First-principles data

Crystal, Space group, Theory, Remark, Result
Sr2ScNbO6, I4/m, MACE-MPA-0 (machine-learned potential), -, volume of the conventional unit cell (20 atoms) 271.4 Å³
Ta3Al5, Pmmm, PET-OMAD-S (machine-learned potential), -, volume of the conventional unit cell 127.7 Å³; number of formula units Z 1
fcc Fe, Fm-3m, r²SCAN, not the ground state; doubtful, volume of the conventional unit cell (4 atoms) 48.39 Å³
In3BP3Sb, P3m1, PBEsol, -, volume of the conventional unit cell (Z = 1) 189.5 Å³
IrPtCu2, P4mm, PBEsol, -, volume of the conventional unit cell (4 atoms) 52.07 Å³
MgZrN2, R-3m, B1WC, -, "volume of the conventional unit cell (hexagonal axes, 12 atoms) 134.8 Å³"
ordered Mg0.5Hg0.5Se, R3m, PET-OMat-S (machine-learned potential), -, "volume of the conventional unit cell (hexagonal axes, 12 atoms) 345.6 Å³"
FeIrO2, R-3m, r²SCAN+U, -, volume of the conventional unit cell (hexagonal axes) 132.8 Å³; number of formula units Z 3
K2MoBr4Cl2, C2/m, r²SCAN+U+rVV10, -, volume of the conventional unit cell (Z = 2) 521.6 Å³
CaB2S4, I4/m, MS2, -, volume of the conventional unit cell (14 atoms) 262.6 Å³
WCoGe, Pnma, MACE-MPA-0 (machine-learned potential), -, volume of the conventional unit cell (12 atoms) 159.2 Å³
Ca2HgO3, Immm, TM, -, volume of the conventional unit cell (12 atoms) 168.7 Å³
Sc2ZrMg, Pmm2, r²SCAN+SOC, -, volume of the conventional unit cell 94.87 Å³; number of atoms in the cell 4
AlGa3Te6, P1, SevenNet-0 (machine-learned potential), -, volume of the conventional unit cell 330.2 Å³; number of formula units Z 1; volume per atom 33.02 Å³
YTaSe5S, Pm, PBE+D3(BJ), -, volume of the conventional unit cell (8 atoms) 177.7 Å³; volume per atom 22.22 Å³
α-Mg3Bi2, -, WC, -, volume of the conventional unit cell 138.0 Å³; number of formula units Z 1; volume per atom 27.61 Å³
RuAl2, P4/mmm, PET-OMAD-S (machine-learned potential), -, volume of the conventional unit cell 49.52 Å³; number of atoms in the cell 3
hexagonal Be3N2, -, PBEsol, -, volume of the conventional unit cell (Z = 2) 67.69 Å³; volume per atom 6.769 Å³
K3InP2, Ibam, PBEsol, -, volume of the conventional unit cell 740.6 Å³; number of formula units Z 4
Bi3Se2, R-3m, r²SCAN+rVV10, -, "volume of the conventional unit cell (hexagonal axes, Z = 3) 449.8 Å³"
MgZnO2, P-4m2, PBE+D4, -, volume of the conventional unit cell 48.89 Å³; number of formula units Z 1
Sc2MoN4, P4/nmm, r²SCAN, -, volume of the conventional unit cell 166.7 Å³; number of atoms in the cell 14
SrAuCu4, P-6m2, PBEsol, -, volume of the conventional unit cell 99.88 Å³; number of atoms in the cell 6
Tb(HCO2)3, R3m, r²SCAN, -, volume of the conventional unit cell (hexagonal axes) 370.1 Å³; number of formula units Z 3